First-principles data

Calculations on an indium-site vacancy complexed with a molybdenum-for-indium substitution in bixbyite In$_{2}$O$_{3}$ with PBE0 (remark: the host may rearrange around Mo_In–v_In(+3)) yield an ε(0/+3) − E$_{v}$ of 1.59 eV. Calculations on SrIn$_{2}$Bi$_{2}$ (P6$_{3}$/mmc) with r²SCAN+rVV10 yield a magnetic moment per atom of 0.00 μB per atom. Calculations on LaTi$_{2}$Co$_{2}$ (I4/mmm) with r2SCAN yield a La 5d contribution to N(E$_{F}$) in states per eV per La atom of 0.85, a La 4f contribution to N(E$_{F}$) in states per eV per La atom of 0.076, a Ti 3d contribution to N(E$_{F}$) in states per eV per Ti atom of 0.94 and a Co 3d contribution to N(E$_{F}$) in states per eV per Co atom of 0.42. With r2SCAN, we obtain for CdGaSbTe (R3m) an enthalpy of formation of -0.36 eV/atom.